Computed values

r²SCAN+rVV10 gives YMnIr [#62] a total spin moment of 0.00 μB/formula unit.
HSE06+D3 predicts that In3Se2Cl5 [#143] has a total spin moment of 0.00 μB/formula unit.
r²SCAN+D3(BJ)-ATM predicts that TaVSn2Se8 [#2] (remark: another spin order may be lower) has a total spin moment of 1.82 μB/formula unit.
DFT (PBEsol) predicts that ThRh2Si2 [I4/mmm] has a total spin moment of 0.00 μB/formula unit.
DFT (r2SCAN) predicts that KV4O10F [#8] has a total spin moment of 0.00 μB/formula unit.
DFT (r2SCAN) predicts that Mg4NiS5 [P-3m1] (remark: the magnetic order is undecided) has a total spin moment of 2.0 μB/formula unit.
DFT (r2SCAN) predicts that Sr7Ga2Te8 [#166] has a total spin moment of 0.00 μB/formula unit.
DFT (r2SCAN) predicts that Na2NiH6 [Fm-3m] has a total spin moment of 0.00 μB/formula unit.